First-principles data

Ta₈SnZn₁₅N₂₄ in No. 1; HSEsol; magnetization M: 0.00 Bohr magnetons per atom
Ca₆Ge₂NF in No. 225; r²SCAN; shear modulus: 46.6 GPa; modulus of elasticity in tension: 108 GPa; lateral contraction ratio ν: 0.16; density: 3.20 g cm⁻³; inverse volume compressibility: 53.9 GPa; universal elastic anisotropy index: 0.01
HfSnAs2 in P-6m2, 119Sn Mössbauer spectrum; r²SCAN; Sn isomer shift relative to CaSnO₃ or SnO₂: 3.27 mm/s; QS(Sn): 0.14 mm/s; electric field gradient V_zz at Sn: -1.74 ×10²¹ V/m²; Sn quadrupolar asymmetry parameter η_Q: 0.00
Pt₂IrMg₇ in No. 156; r²SCAN; Re ε_r at 633 nm wavelength: -12; imaginary part of the dielectric constant at a wavelength of 633 nm: 18
Zn₂Au₂YMg in No. 164; LDA; formation energy per atom: -0.59 eV/atom
Ni₅Hf in No. 65, at the lattice parameters of HfPd₅; MACE-MPA-0 (machine-learned potential); lowest optical phonon frequency at Γ (imaginary shown as negative): 56.17 cm⁻¹
BeLiKO₂ in No. 15; r²SCAN; V/N: 10.1 Å³/atom
Y2Cu4AgGa3 in P-4m2; r²SCAN; formation energy per atom: -0.37 eV/atom
hexagonal Laves phase Al₂Hf; r²SCAN; PDOS(E_F) of hafnium 5d orbitals per eV per atom of Hf: 0.67; PDOS(E_F) of aluminum 3p orbitals per eV per atom of Al: 0.051
Bi₃AuBa₃ in No. 44; r2SCAN+rVV10; density: 7.71 g cm⁻³
GaZnRhSc in No. 216; r²SCAN; ε_2 at 3 eV excluding the intraband (Drude) term: 9.2; ε_2 at 5 eV excluding the intraband (Drude) term: 12
FeIrPt6 in I4/mmm; HSE; calculated energy gap: 0.00 eV
Al₂AgKCl₈ in No. 148; r2SCAN+rVV10; formation energy relative to the convex hull: 4 meV per atom; cohesive energy: 3.61 eV/atom; density: 2.64 g cm⁻³
LaY2Ge4 in Immm; r²SCAN; avg. Bader charge (La): 1.40 e; avg. Bader charge (Y): 1.56 e; avg. Bader charge (Ge): -1.13 e
InGa4Sb5 in Imm2, (100) surface, 8.8 Å film; GGA-PBEsol; valence band maximum below the vacuum level: 4.56 eV
Ni15Cu4Ge in P4/mmm; HSE; calculated energy gap: 0.00 eV
AlBeNa₄Si₄O₁₂Cl in No. 82; r²SCAN; maximum Pockels coefficient r_max: 0.34 pm/V; (n³r)_max: 1.15 pm/V; highest n³r normalized by the relative permittivity in the field direction: 0.24 pm/V
Bi₄PtPd₃Sc₄ in No. 215; GGA-PBEsol; polycrystalline longitudinal elastic wave velocity v_l: 4.043 km s⁻¹; polycrystalline transverse sound velocity: 2.101 km s⁻¹; Θ_D (elastic): 249.3 K
beta-Ga2O3 in C2/m, Li on Ga's site next to Ti on Ga's site; r²SCAN; trap level E_t − E_v (2+/1+): -0.30 eV; trap level E_t − E_v (1+/0): 0.26 eV; trap level E_t − E_v (0/1-): 0.44 eV
CuRb₂Te₂ in No. 12; r2SCAN+rVV10; volume-normalized absorption cross section of a small nanosphere in water (400–700 nm): 1.7 μm²/μm³; volume-normalized absorption cross section of a small nanosphere in water (700–1350 nm): 23 μm²/μm³
Ti₃Zr₃Ge₂Si in No. 189; r²SCAN; unscreened free-carrier plasma energy ħω_p: 2.42 eV; minimum Drude plasma frequency over polarization directions: 1.82 eV; lowest plasmon energy: 17.73 eV; plasmonic figure of merit −ε′/ε″ at 633 nm: 0.17; solar absorptance α_s (opaque): 46 %; visible light transmission (VLT) through a 10 nm film: 30 %
In4Al3PAs6 in R3m, Hg substituting for In (site 1 of 4), 1 in 12; r2SCAN+rVV10; substitutional energy: 1.55 eV
melt-quenched amorphous Te₀.₄₂Sb₀.₃₈As₀.₂; r2SCAN with HSE06's shift (remark: a learned potential made the glass; this method failed a lab check: Tauc gap, between like materials); calculated Tauc gap energy E_T: 0.609 eV
F-43m InAs(110) on Fm-3m CaSe(100); r2SCAN+rVV10 with HSE06 band edges; VBO (InAs relative to CaSe): 1.14 eV; CBO (InAs relative to CaSe): -1.42 eV